Within r2SCAN, GdSiBO5 (P3_1) is found to have a cell volume per atom of 10.7 A^3/atom.